Task: estimate the DFT (r2SCAN) result for Ni₂Cu₃ (space group R3̄m).
Answer: σ_abs/V for a small spherical nanoparticle in water at λ = 400–700 nm 19 μm²/μm³ and σ_abs/V for a small spherical nanoparticle in water at λ = 700–1350 nm 3.9 μm²/μm³